At the MS0 level, Sr₂LuAsO₆ [C2/m, no. 12] shows an electron effective mass m* of 0.40 m₀.
At the r2SCAN+rVV10 level, V₅Se₈ [C2/m, no. 12] shows a cell volume per atom of 20 Å^3/atom.
According to r2SCAN+rVV10, the (10-1) surface of alpha-SrSiO3 [C2/c] has a surface χ (semilocal DFT) of 2.00 eV and a surface ionization energy (IE) calculated with a semilocal XC functional of 7.25 eV.
According to r2SCAN with HSE06 band edges, Se on S's site in AgPS [Pnma] (in the growth that favours it most) has a ΔEf(q = 0) with the Fermi energy at the VBM of 0.15 eV.
At the PBEsol level, MgLuAlO₄ [Imma, no. 74] shows a lowest Γ-point phonon frequency excluding acoustic modes (imaginary reported as negative) of 71.93 cm^-1, a mean high-frequency relative permittivity of 3.631 and a long-wavelength index of refraction (isotropic average) of 1.906.
According to r2SCAN, BaPt2Zn9 [I41/amd] has a total DOS at the Fermi energy calculated with SOC of 0.44 per eV per atom.
At the r2SCAN level, EuOsGeSi [P21/m] shows a cell volume per atom of 19 Å^3/atom.
According to r2SCAN, ordered BaSn₀.₇₅Ge₂.₂₅ [Cm, no. 8] has a calculated band gap of 0.0 eV.
According to r2SCAN, Y3Ir2Au [P4/mmm] has a CIE 1976 lightness of 74, an a* (CIELAB colour) of 8, a color parameter b* of 16 and a chroma C* of 18.
According to LDA, a V_Ag[0] center (4-fold site) in Ag₃As₂O₈ [P1̄, no. 2] (26-atom supercell, referenced to the pure elements) (remark: doubtful: it includes the strain energy of another functional's geometry) has a defect formation energy of 2.3 eV.
According to r2SCAN, HfNb₂Zn₆ [R3̄m, no. 166] has an interband part of Im ε(ω) at a photon energy of 3 eV of 12 and an interband part of Im ε(ω) at a photon energy of 5 eV of 16.
According to r2SCAN, La₂Co₃Sn [R3̄m, no. 166] has a cell volume per atom of 20 Å^3/atom.
At the r2SCAN+rVV10 level, Al₂Te₂Se [Imm2, no. 44] shows a vibrational free energy at 50 K of 33 meV/atom, a vibrational free energy at 100 K of 28 meV/atom, a vibrational free energy at 200 K of 6 meV/atom, a vibrational free energy at 298 K of -26 meV/atom, a vibrational free energy at 600 K of -165 meV/atom and a vibrational free energy at 1000 K of -409 meV/atom.
According to optB88-vdW, Sc₃Hf₂TaPt₆ [Cmmm, no. 65] (remark: doubtful: it includes the strain energy of another functional's geometry) has a formation energy per atom of -1.0 eV/atom.
At the HSE06 level, Zn on Ga's site next to a vacancy of Ga in CuAu-I ordered InGaAs2 [P-4m2] (an ordered alloy) (remark: Zn_Ga–v_Ga(-1) can rearrange into a lower defect; Zn_Ga–v_Ga can rearrange into a lower defect; v_Ga can rearrange into a lower defect) shows a complex binding energy (positive = bound) for EF at the VBM of 0.05 eV and a complex binding energy (positive = bound) for neutral defects of 0.05 eV.
At the r2SCAN+rVV10+SOC level, CaTlInCl₄ [Cm, no. 8] shows a direction-averaged hole mass mh (harmonic mean) of 1.804 m₀.
At the r2SCAN level, YbPdSb [Pnma, no. 62] shows an ε′(633 nm) of 4.9 and an ε″(633 nm) of 9.7.
At the LDA level, GaB5P6 [P3m1] (+3% biaxial strain in the (10-10) plane) shows a density of states N(E) averaged over approximately EF ± 0.4 eV of 0.086 states/eV per atom.
At the r2SCAN level, NiCu [R-3m] shows a cell volume per atom of 11 Å^3/atom.
At the PBEsol level, BaNb₅O₈ [P4/m, no. 83] (biaxial ε∥ = +1.5%, (001) plane) shows a density of states N(E) averaged over approximately EF ± 0.4 eV of 0.201 states/eV per atom, an energy difference ΔE with respect to the unstrained lattice of 7.098 meV/atom and a mean in-plane stress σ∥ (positive = tensile) of 5.707 GPa.
At the r2SCAN level, Ag₂ZnAlS₄ [I4̄, no. 82] shows an interband part of Im ε(ω) at a photon energy of 3 eV of 0.63 and an interband part of Im ε(ω) at a photon energy of 5 eV of 4.7.
At the r2SCAN level, Pt₅InBi [P4/mmm, no. 123] shows a main component Vzz of the EFG tensor at In of -1.70 ×10²¹ V/m², an asymmetry parameter η of the In EFG tensor of 0.00, a magnitude of the In quadrupole coupling constant of 31.7 MHz, a highest zero-field quadrupole resonance frequency of the In nuclei of 5.28 MHz, a main component Vzz of the EFG tensor at Bi of -10.7 ×10²¹ V/m² and an asymmetry parameter η of the Bi EFG tensor of 0.00.
At the r2SCAN level, CaYMgZn [P4mm, no. 99] shows an average Bader charge of Ca of 1.24 e, an average Bader charge of Y of 1.20 e, an average Bader charge of Mg of -0.78 e and an average Bader charge of Zn of -1.67 e.
According to r2SCAN+rVV10, C₁₆H₁₄O₄ [P1̄, no. 2] has an energy above the ground-state hull of 200 meV/atom, a cohesive energy of 5.16 eV/atom and a ρ_calc of 1.56 g/cm3.
At the r2SCAN level, Li₄SrP₂ [R3̄m, no. 166] (evaluated at temperature T = 600 K) shows a median free path of the heat carriers of 9.5 nm, a median phonon group velocity (heat-carrying modes) of 3.5 km s⁻¹ and a median τ of heat-carrying phonons of 2.8 ps.
According to HSE06, Sb₂Te₂S [R3̄m, no. 166] has a calculated band gap of 0.5 eV.
At the r2SCAN level, BaPt₂P₂ [P4/nmm, no. 129] shows a mean Bader basin volume V_Bader of Ba of 24.6 Å^3, a mean Bader basin volume V_Bader of Pt of 21.6 Å^3 and a mean Bader basin volume V_Bader of P of 17.8 Å^3.
According to r2SCAN, Nb₅Al₂C₃ [R3̄m, no. 166] has an electron occupation of the 4d subshell per niobium atom of 4.1, an occupied Nb 4d band centre relative to EF of -3.39 eV, an electron occupation of the 3p subshell per aluminum atom of 2.1, an occupied Al 3p band centre relative to EF of -3.01 eV, an electron occupation of the 2p subshell per carbon atom of 3.2 and an occupied C 2p band centre relative to EF of -4.63 eV.
According to r2SCAN, CaAgSn [P-6m2] (remark: metallic, and in good metals electrons carry most of the heat) has a bulk modulus divided by modulus of rigidity of 1.61, a longitudinal wave velocity of 4.01 km s⁻¹, a transverse elastic wave velocity vt of 2.34 km s⁻¹, an average speed of sound of 2.59 km s⁻¹, a θD of 266 K and a minimal lattice thermal conductivity (k_min) of 0.57 W m⁻¹ K⁻¹.
At the r2SCAN level, Li₂MgHfSe₄ [P2/m, no. 10] shows an electron effective mass m* of 0.49 m₀.
At the r2SCAN+rVV10 level, Y₂SnSe₄ [Fd3̄m, no. 227] shows a band gap pressure coefficient of -100 meV/GPa, a calculated derivative of the band gap with respect to ln V of 5.09 eV, a calculated V(∂Eg^dir/∂V) of 3.51 eV and a bulk modulus of 50.8 GPa.
At the r2SCAN+DMFT at 600 K with a fixed double counting level, Fe₃Co₅ [Cmmm, no. 65] shows a spectral weight on magnetic ions normalised to the total at the poorer edge of the DMFT energy gap, assigned 0 if there is no gap or a broad band sets it of 0.00 %.